formula  symmetry  case  method  remark  result
CoFe5O24P6  R3, No. 146  -  r2SCAN+U shifted to the HSE06 gap  -  refractive index at 589 nm (across c) 1.97; refractive index at 589 nm (along c) 1.96
SrRuAl11  C2/m  -  r2SCAN  -  states at the Fermi level per eV per atom of its element (Sr 4d) 0.32; states at the Fermi level per eV per atom of its element (Ru 4d) 0.60; states at the Fermi level per eV per atom of its element (Al 3p) 0.23
AlLa2OSc  P4/mmm, No. 123  -  r2SCAN  -  field gradient Vzz (La) 2.58 ×10²¹ V/m²; field gradient's asymmetry (La) 0.65; quadrupole coupling size (La) 12.9 MHz; highest NQR line (La) 2.63 MHz; field gradient Vzz (Sc) -7.16 ×10²¹ V/m²; field gradient's asymmetry (Sc) 0.00
YIn7P8  P4/mmm  far pair  MS0  doubtful: it includes the strain energy of another functional's geometry  interaction energy of the pair (negative for attraction) -0.070 eV